Simulation summary

Crystal  Symmetry  Functional  Average polar-mode frequency ⟨ω⟩ [1/cm]
orthorhombic titanium vanadium oxide (TiV2O6)  Amm2  derived from displacements and Berry phases for the dielectric response (r2SCAN+U)  125
triclinic zinc nickel oxide (ZnNi9O10)  P-1  derived from displacements and Berry phases for the dielectric response (r2SCAN+U)  351